DFT results

Within r2SCAN+DMFT at 600 K with a fixed double counting, paramagnetic, with an assumed rate for phonons, eta-Fe6Mo6C is found to have a DMFT-calculated specific electrical resistance at 600 K of 67 μΩ cm and a DFT+DMFT thermopower S(600 K) of -0.5 μV K⁻¹.